Formula  Space group  Functional  Result
AuSr2Ge2Si  #69  r²SCAN  interband ε2 (0.5 eV) 17; interband ε2 (0.75 eV) 31; interband ε2 (1 eV) 18; interband ε2 (1.25 eV) 14; interband ε2 (1.5 eV) 11; interband ε2 (2 eV) 16
AlTiB4  #71  r²SCAN  interband ε2 (3 eV) 15; interband ε2 (5 eV) 11
PdY  #221  r²SCAN  interband ε2 (0.5 eV) 2.5; interband ε2 (0.75 eV) 2.0; interband ε2 (1 eV) 2.6; interband ε2 (1.25 eV) 8.9; interband ε2 (1.5 eV) 13; interband ε2 (2 eV) 8.1
Pt2AcSi2  #129  r²SCAN  interband ε2 (0.5 eV) 55; interband ε2 (0.75 eV) 41; interband ε2 (1 eV) 29; interband ε2 (1.25 eV) 21; interband ε2 (1.5 eV) 15; interband ε2 (2 eV) 12
Pt4NbZr  #12  r²SCAN  interband ε2 (3 eV) 28; interband ε2 (5 eV) 13
Ga3Rh2  #164  r²SCAN  interband ε2 (0.5 eV) 58; interband ε2 (0.75 eV) 36; interband ε2 (1 eV) 11; interband ε2 (1.25 eV) 8.0; interband ε2 (1.5 eV) 9.5; interband ε2 (2 eV) 16
MoTi2B2  #127  r²SCAN  interband ε2 (3 eV) 17; interband ε2 (5 eV) 12
SrNi2Sn  R-3m  r²SCAN  interband ε2 (0.5 eV) 1.9; interband ε2 (0.75 eV) 2.5; interband ε2 (1 eV) 5.8; interband ε2 (1.25 eV) 15; interband ε2 (1.5 eV) 11; interband ε2 (2 eV) 9.7
BiIn8Mg2  #123  r²SCAN  interband ε2 (0.5 eV) 167; interband ε2 (0.75 eV) 109; interband ε2 (1 eV) 86; interband ε2 (1.25 eV) 55; interband ε2 (1.5 eV) 38; interband ε2 (2 eV) 19
ReNb4  #166  r²SCAN  interband ε2 (0.5 eV) 106; interband ε2 (0.75 eV) 74; interband ε2 (1 eV) 44; interband ε2 (1.25 eV) 31; interband ε2 (1.5 eV) 28; interband ε2 (2 eV) 24
Rh5SrAs2  #71  r²SCAN  interband ε2 (0.5 eV) 53; interband ε2 (0.75 eV) 51; interband ε2 (1 eV) 46; interband ε2 (1.25 eV) 32; interband ε2 (1.5 eV) 30; interband ε2 (2 eV) 21
Sr4Sb3  I-43d  r²SCAN+rVV10  interband ε2 (0.5 eV) 33; interband ε2 (0.75 eV) 7.4; interband ε2 (1 eV) 7.1; interband ε2 (1.25 eV) 3.0; interband ε2 (1.5 eV) 0.99; interband ε2 (2 eV) 0.14
URh2B2C  I4/mmm  r²SCAN  interband ε2 (0.5 eV) 34; interband ε2 (0.75 eV) 37; interband ε2 (1 eV) 37; interband ε2 (1.25 eV) 34; interband ε2 (1.5 eV) 28; interband ε2 (2 eV) 25
Mo3V4Ti  #123  r²SCAN  interband ε2 (3 eV) 22; interband ε2 (5 eV) 13
Sn7Y3  #65  r²SCAN  interband ε2 (3 eV) 16; interband ε2 (5 eV) 7.4
InGa2Al2  C2/m  r²SCAN  interband ε2 (0.5 eV) 61; interband ε2 (0.75 eV) 63; interband ε2 (1 eV) 69; interband ε2 (1.25 eV) 64; interband ε2 (1.5 eV) 60; interband ε2 (2 eV) 49
NiTh5Se4  I4/m  r²SCAN+rVV10  interband ε2 (0.5 eV) 66; interband ε2 (0.75 eV) 36; interband ε2 (1 eV) 34; interband ε2 (1.25 eV) 26; interband ε2 (1.5 eV) 18; interband ε2 (2 eV) 9.3
MoGeSi  P4/nmm  r²SCAN  interband ε2 (0.5 eV) 5.7; interband ε2 (0.75 eV) 6.2; interband ε2 (1 eV) 7.2; interband ε2 (1.25 eV) 9.6; interband ε2 (1.5 eV) 9.0; interband ε2 (2 eV) 11
niobium indium carbide MAX phase  -  r²SCAN  interband ε2 (3 eV) 20; interband ε2 (5 eV) 15
In2AuPd2Mg5  #127  r²SCAN  interband ε2 (0.5 eV) 163; interband ε2 (0.75 eV) 80; interband ε2 (1 eV) 48; interband ε2 (1.25 eV) 32; interband ε2 (1.5 eV) 17; interband ε2 (2 eV) 11
In2LaGe  #99  r²SCAN  interband ε2 (3 eV) 22; interband ε2 (5 eV) 7.1
SnInZnS4  #74  r²SCAN  interband ε2 (3 eV) 3.6; interband ε2 (5 eV) 11
CeCrGe3  P63/mmc  r²SCAN  interband ε2 (0.5 eV) 40; interband ε2 (0.75 eV) 29; interband ε2 (1 eV) 24; interband ε2 (1.25 eV) 26; interband ε2 (1.5 eV) 27; interband ε2 (2 eV) 26
Au2LaBa  #123  r²SCAN  interband ε2 (0.5 eV) 52; interband ε2 (0.75 eV) 30; interband ε2 (1 eV) 18; interband ε2 (1.25 eV) 14; interband ε2 (1.5 eV) 11; interband ε2 (2 eV) 10
Ga3AuY2  #156  r²SCAN  interband ε2 (3 eV) 15; interband ε2 (5 eV) 8.7
K3Zn4F12  Im-3m  r²SCAN  interband ε2 (0.5 eV) 0.89; interband ε2 (0.75 eV) 0.21; interband ε2 (1 eV) 0.08; interband ε2 (1.25 eV) 0.34; interband ε2 (1.5 eV) 0.21; interband ε2 (2 eV) 0.34
BaIn4Ge2  P42/mnm  r²SCAN  interband ε2 (3 eV) 11; interband ε2 (5 eV) 4.1
Zn3Ni2Sc3  #189  r²SCAN  interband ε2 (0.5 eV) 118; interband ε2 (0.75 eV) 85; interband ε2 (1 eV) 41; interband ε2 (1.25 eV) 25; interband ε2 (1.5 eV) 20; interband ε2 (2 eV) 14
Zr5CaN6  #12  r²SCAN  interband ε2 (0.5 eV) 58; interband ε2 (0.75 eV) 51; interband ε2 (1 eV) 15; interband ε2 (1.25 eV) 6.6; interband ε2 (1.5 eV) 3.4; interband ε2 (2 eV) 1.3
Ni4TiHf2Si4  #71  r²SCAN  interband ε2 (0.5 eV) 55; interband ε2 (0.75 eV) 37; interband ε2 (1 eV) 33; interband ε2 (1.25 eV) 30; interband ε2 (1.5 eV) 24; interband ε2 (2 eV) 20
Ba2AuS  Pmmn  r²SCAN+rVV10  interband ε2 (3 eV) 0.70; interband ε2 (5 eV) 4.7
CaMgZn  Pbcm  r²SCAN  interband ε2 (0.5 eV) 105; interband ε2 (0.75 eV) 64; interband ε2 (1 eV) 43; interband ε2 (1.25 eV) 39; interband ε2 (1.5 eV) 24; interband ε2 (2 eV) 10